Computed values

r2SCAN+rVV10 with HSE06 band edges gives P on S's site in GeAsS (Pnna) an unpaired electron number in the q = +1 state of 0.00, an unpaired electron number in the q = 0 state of 1 and an unpaired electron number in the q = -1 state of 0.00.

DFT-r2SCAN predicts that the NdTiGe(001) surface (P4/nmm, tetragonal) has a work function of 2.6 eV.

perturbation theory (r2SCAN) predicts that Zr<sub>7</sub>I<sub>6</sub>Br<sub>8</sub> (R3, rhombohedral) (temperature: 900, bands: hse06, carriers: holes, doping: 19) has a high-frequency dielectric constant ε<sub>∞</sub> used in the AMSET calculation of 9.7.

DFT-r2SCAN gives TaPd<sub>12</sub>Sn<sub>3</sub> (P4/mmm, tetragonal) a bare plasma frequency ω<sub>pl</sub> of 2.18 eV, an RMS Fermi velocity of 4.43 ×10⁵ m/s, a ρ<sub>0</sub> × λ of 47.6 ×10⁻¹⁶ Ω m², a plasma frequency along the direction where it is lowest of 0.98 eV, an ω<sub>p</sub>,max of 2.58 eV and a ρ<sub>0λ</sub> along the best axis of 34.0 ×10⁻¹⁶ Ω m².

DFT-r2SCAN predicts that LuCuS<sub>2</sub> (P3m1, trigonal) has an electron effective mass in the ab plane of 0.56 m_0 and an electron effective mass along c of 2.3 m_0.

HSE12 gives HfRh2Pt (P4/mmm) (on the lattice of HfRh2Ni) a lowest zone-center optical phonon frequency (negative if imaginary) of 150.4 1/cm.

DFT-HSE06 predicts that KNbO3 (Amm2) has a theoretical band-gap energy of 3.3 eV.

DFT-r2SCAN predicts that K3ZnB5O10 (P21/c) has a VB1–VB2 splitting of 0.00 eV.

DFT-r2SCAN gives Gd<sub>4</sub>B<sub>4</sub>O<sub>11</sub>F<sub>2</sub> (C2/c, monoclinic) (evaluated at temperature T = 600 K) a lattice thermal conductivity (k<sub>L</sub>) of 1.3 W/m·K, a phonon thermal conductivity of the isotopically pure crystal of 1.3 W/m·K, a lattice thermal conductivity κ<sub>L</sub> for 100 nm grains of 1.3 W/m·K, a phononic thermal diffusivity of 0.38 mm²/s, an isochoric heat capacity per unit volume of 3.47 MJ/(m³ K) and a heat-capacity-weighted mean anharmonic linewidth relative to frequency (%) of 5.8.

AM05 predicts that TaCu<sub>5</sub>Al<sub>4</sub> (P4/mmm, tetragonal) has a near-Fermi-level density of states (DOS, window half-width ≈ 0.2 eV) of 0.269 states/eV per atom.

DFT-r2SCAN predicts that PdCuGa<sub>2</sub> (Fm-3m, cubic) has a near-Fermi-level density of states (DOS, window half-width ≈ 0.2 eV) of 0.202 states/eV per atom and a Fermi-surface average of v<sub>F</sub> of 12.34 10⁵ m/s.

HSE06 with r2SCAN's spin-orbit shift predicts that MgI2 on In2Se3-tet has a theoretical E<sub>g</sub>(In<sub>2</sub>Se<sub>3</sub>-tet) of 1.50 eV and a theoretical E<sub>g</sub>(MgI<sub>2</sub>) of 4.25 eV.